DFT-r2SCAN predicts that La4ReI5 in C2/m has a unit cell volume (20 atoms) of 810.6 Å³ and a volume per atom of 40.53 Å³.

DFT-r2SCAN gives Ce2Co2Si5Ge in Amm2 a unit-cell volume of 323.9 Å³, a number of formula units Z of 2 and a volume per atom of 16.19 Å³.

DFT-r2SCAN predicts that wolframite-type nickel molybdate has a unit cell volume (12 atoms) of 126.0 Å³ and a volume per atom of 10.50 Å³.

EAM (force field) gives D022 titanium trialuminide (remark: doubtful: it relaxed to a cell whose proportions differ from the given one's by over 8%) a conventional cell volume (8 atoms) of 136.6 Å³.

DFT-r2SCAN gives RhCu5Al2 in R-3m a unit cell volume (hexagonal axes) of 297.4 Å³, a number of formula units Z of 3 and a volume per atom of 12.39 Å³.

DFT-PBEsol predicts that hexagonal-diamond Ge in P63/mmc has a unit cell volume of 91.06 Å³ and a number of atoms in the cell of 4.

r2SCAN+rVV10 predicts that MnO(OH)·2H2O in P21 has a unit cell volume (Z = 2) of 145.0 Å³ and a volume per atom of 7.250 Å³.

r2SCAN+D3(BJ) predicts that neon (Ne) in Fm-3m (remark: doubtful: two programs disagree under rVV10) has a cell volume V (4 atoms) of 69.15 Å³.

MACE-MPA-0 (machine-learned potential) predicts that MoAg2Co in Cmcm has a unit cell volume (16 atoms) of 250.3 Å³.

DFT-PBEsol gives sodium iron arsenide (NaFeAs) in P4/nmm a volume of the unit cell of 102.4 Å³ and a number of atoms in the cell of 6.

DFT-r2SCAN predicts that diamond (carbon) has a volume of the conventional unit cell of 45.12 Å³, a number of atoms in the cell of 8 and a volume per atom of 5.640 Å³.

rev-vdW-DF2 predicts that Hf2BC in Amm2 has a unit-cell volume (8 atoms) of 97.02 Å³.

LDA+U predicts that americium(III) chloride (AmCl3) in P6_3/m has a unit cell volume of 185.7 Å³, a number of atoms in the cell of 8 and a volume per atom of 23.22 Å³.

DFT-r2SCAN predicts that HfPdCuIn in F-43m has a volume of the unit cell of 269.2 Å³, a number of atoms in the cell of 16 and a volume per atom of 16.83 Å³.

r2SCAN+rVV10 predicts that titanium ditelluride (TiTe2) in R-3m has a cell volume V (hexagonal axes, 9 atoms) of 254.3 Å³.

DFT-HSE06 predicts that magnesium sulfide (MgS) in R3m has a volume of the unit cell (hexagonal axes) of 407.7 Å³, a number of atoms in the cell of 18 and a volume per atom of 22.65 Å³.

PBE+D3(BJ) gives Ti2S2SeTe in P3m1 a conventional cell volume of 247.4 Å³ and a number of atoms in the cell of 12.

DFT-r2SCAN gives ordered AgCl0.5Br0.5 in Fmm2 a unit cell volume (32 atoms) of 1005 Å³.

DFT-r2SCAN predicts that Ti3FeCoZn in I4/mmm (remark: doubtful) has a cell volume V of 336.7 Å³ and a number of formula units Z of 4.

DFT-r2SCAN predicts that La2Pd3Al2 in Cmcm has a conventional cell volume of 598.6 Å³, a number of atoms in the cell of 28 and a volume per atom of 21.38 Å³.

HSEsol gives Ca2Sc6O in Fm-3m a volume of the unit cell (36 atoms) of 870.1 Å³.

DFT-r2SCAN predicts that Ba4Cu7Si3P13 in R3c has a conventional cell volume (hexagonal axes, Z = 6) of 3049 Å³.

MACE-MPA-0 (machine-learned potential) gives CrFe3S4 in P-43m a volume of the conventional unit cell (Z = 1) of 137.6 Å³.

SevenNet-0 (machine-learned potential) predicts that wurtzite AlN in P63mc has a cell volume (4 atoms) of 42.48 Å³.

DFT-r2SCAN predicts that AgCuZnPbSe4 in I-4 has a volume of the conventional unit cell of 407.4 Å³ and a number of atoms in the cell of 16.

SevenNet-l3i5 (machine-learned potential) predicts that frohbergite (iron ditelluride) has a unit cell volume (6 atoms) of 128.0 Å³.

DFT-r2SCAN gives ThPtPb in F-43m a conventional cell volume of 323.2 Å³ and a number of formula units Z of 4.

DFT-r2SCAN predicts that LaCsSeTe in R3m has a cell volume (hexagonal axes) of 480.2 Å³ and a number of formula units Z of 3.

PET-OMat-S (machine-learned potential) gives CsVSe2 in C2/c a conventional cell volume of 561.0 Å³ and a number of formula units Z of 4.

DFT-r2SCAN predicts that SrCaGaTaO6 in I-4 has a cell volume V of 239.4 Å³ and a number of formula units Z of 2.

DFT-r2SCAN predicts that Co4Al3Ni in Immm has a cell volume of 184.9 Å³ and a number of formula units Z of 2.

DFT-PBEsol gives ZrSiC2 in R3m a unit-cell volume (hexagonal axes, 12 atoms) of 158.0 Å³ and a volume per atom of 13.16 Å³.